{"compound": "hexagonal YB2(10-10)/rhombohedral Bi2Te3(0001)", "method": "r2SCAN+rVV10", "d_min (film–substrate) [Å]": 2.88}
{"compound": "Mg5Ir2Cu intermetallic", "space_group": "Pbam, No. 55", "method": "DFT (r2SCAN)", "interband contribution to ε2 at 0.5 eV": 141, "interband contribution to ε2 at 0.75 eV": 89, "interband contribution to ε2 at 1 eV": 49, "interband contribution to ε2 at 1.25 eV": 25, "interband contribution to ε2 at 1.5 eV": 18, "interband contribution to ε2 at 2 eV": 14}
{"compound": "Zn2TeO5", "space_group": "C2/c, No. 15", "method": "evGW0 from r2SCAN", "minimum direct band gap (evGW0) [eV]": 4.16}
{"compound": "VCoRh2", "space_group": "P4/mmm", "method": "DFT (r2SCAN)", "mean local plus induced spin moment per V atom [μ_B]": 0.65, "mean local plus induced spin moment per Co atom [μ_B]": 2.24}
{"compound": "strontium calcium bismuth oxide Sr2Ca2Bi2O", "space_group": "I4/mmm, No. 139", "method": "r2SCAN+SOC", "remark": "The undoped crystal's own electrons and holes change the coefficient by 10 μV/K or more up to 10¹⁸ per cm³ at 900 K, and the second set's often at heavier doping and lower temperature too. Those values hang on the gap, and on giving electrons and holes the same relaxation time. r2SCAN usually makes a gap too narrow. HSE06 gives these bands a gap of 0.75 eV", "undoped Seebeck coefficient at 300 K [μV K⁻¹]": -90, "undoped Seebeck coefficient at 600 K [μV K⁻¹]": -46, "undoped Seebeck coefficient at 900 K [μV K⁻¹]": -28}
{"compound": "AcLaLi4K2As4", "space_group": "C2/m, No. 12", "method": "DFT (PBEsol)", "remark": "doubtful", "static k value": 21}
{"compound": "thallium chromium hafnium sulfide Tl3Cr2HfS6", "space_group": "C2/m, No. 12", "method": "DFT (r2SCAN)", "net magnetic moment μ [μB/atom]": 0.5}
{"compound": "NbGa", "space_group": "I41/amd", "method": "DFT (r2SCAN)", "modulus of rigidity (G) [GPa]": 77.5, "E [GPa]": 202, "Poisson's ratio": 0.30, "theoretical density [g cm⁻³]": 8.17, "bulk modulus (K) [GPa]": 168, "universal elastic anisotropy index": 1.2}
{"compound": "B2 HoMg(100)/tetragonal SrHCl(001)", "method": "r2SCAN+rVV10", "d_min (film–substrate) [Å]": 2.79, "interfacial dipole energy [eV]": 0.48}
{"compound": "rubidium neptunium sulfide Rb4Np3S10", "space_group": "I4/mmm, No. 139", "system": "237Np Mössbauer resonance", "method": "r2SCAN+rVV10", "average isomer shift relative to NpAl2 [mm/s]": -24}
{"compound": "BaGeO2S", "space_group": "Cmcm", "method": "DFT (r2SCAN)", "EFG Vzz (Ba) [×10²¹ V/m²]": -5.09, "asymmetry parameter η of the Ba EFG tensor": 0.61, "magnitude of CQ(Ba) [MHz]": 29.0, "highest NQR transition frequency for Ba [MHz]": 15.4, "EFG Vzz (Ge) [×10²¹ V/m²]": 3.73, "asymmetry parameter η of the Ge EFG tensor": 0.51}
{"compound": "Hf5Te4", "space_group": "I4/m", "method": "DFT (PBEsol)", "SC gap [meV]": 0.025, "London magnetic penetration depth [nm]": 85, "SC coherence length (ξ) [nm]": 1900, "electronic heat capacity coefficient renormalised by electron-phonon coupling [mJ/(K² mol of formula units)]": 18, "spin-summed density of states at the Fermi energy [per eV per atom]": 0.61, "intraband plasma frequency Ωp [eV]": 2.7}
{"compound": "BeMgCa2Sb2H2", "space_group": "P3m1, No. 156", "system": "2/2 superlattice", "method": "DFT (r2SCAN)", "volume [Å3/atom]": 20}
{"compound": "MgNb4Ir5 intermetallic", "space_group": "P4/mmm, No. 123", "method": "DFT (r2SCAN)", "volume [Å3/atom]": 16}
{"compound": "CsZn4BO11P2", "space_group": "P21/m, No. 11", "method": "r2SCAN shifted to the HSE06 gap", "photon energy at which the direct absorption coefficient reaches 1 μm⁻¹ [eV]": 6.25, "calculated absorption onset relative to the band gap [eV]": 0.78, "photon energy at which the direct absorption coefficient reaches 10 μm⁻¹ [eV]": 6.98, "linear absorption coefficient (direct transitions, 589 nm) [per μm]": 0.00, "photovoltaic efficiency limit of a 0.5 μm film from direct optical transitions [%]": 0.0}
{"compound": "wurtzite-stannite ZnAg2GeS4", "method": "r2SCAN+SOC", "remark": "The undoped crystal's own electrons and holes change the coefficient by 10 μV/K or more up to 10¹⁸ per cm³ at 900 K, and the second set's often at heavier doping and lower temperature too. Those values hang on the gap, and on giving electrons and holes the same relaxation time. r2SCAN usually makes a gap too narrow. HSE06 gives these bands a gap of 1.89 eV", "undoped electrical conductivity over relaxation time at 900 K [×10¹⁸ per Ω m s]": 0.0042}
{"compound": "ZrCu6Y18Si5S42", "space_group": "R3, No. 146", "method": "r2SCANh", "net magnetic moment μ [μB/atom]": 0.0}
{"compound": "olivine-type Al2BeO4", "system": "at T = 300 K", "method": "DFT (r2SCAN)", "frequency at which the normalised accumulated lattice thermal conductivity for 100 nm crystallites reaches 50% [cm-1]": 203, "frequency at which the normalised accumulated lattice thermal conductivity for 100 nm crystallites reaches 90% [cm-1]": 396}
{"compound": "CaMgPt2Al", "space_group": "I-4m2", "method": "DFT (r2SCAN)", "real part of the relative permittivity at 633 nm": -6.8, "imaginary part of the relative permittivity at 633 nm": 11}
{"compound": "niobium vanadium arsenide NbV2As3", "space_group": "Pmc21, No. 26", "method": "DFT (r2SCAN)", "Bader partial charge averaged over Nb sites [e]": 1.17, "Bader partial charge averaged over V sites [e]": 1.05, "Bader partial charge averaged over As sites [e]": -1.09}
{"compound": "olivine FeMnSiO4", "experiment": "density = 4.249 g/cm³ (olivine, 298 K, X-ray diffraction)", "method": "r2SCAN+U", "energy above the hull (EAH) [meV per atom]": 8, "theoretical density [g cm⁻³]": 4.27}
{"compound": "nickel titanium sulfide NiTi4S8", "space_group": "R-3m, No. 166", "method": "DFT (r2SCAN)", "average Bader volume per Ni atom [Å³]": 10.9, "average Bader volume per Ti atom [Å³]": 8.9, "average Bader volume per S atom [Å³]": 24.1}
{"compound": "Nb2N", "space_group": "I41/amd", "method": "DFT (PBEsol)", "bulk modulus K [GPa]": 245}
{"compound": "PdNi intermetallic", "space_group": "C2/m, No. 12", "system": "(001)-oriented surface, 8.6 Å thick", "method": "WC", "remark": "doubtful: it includes the strain energy of another functional's geometry", "surface formation energy [J/m2]": 2.2}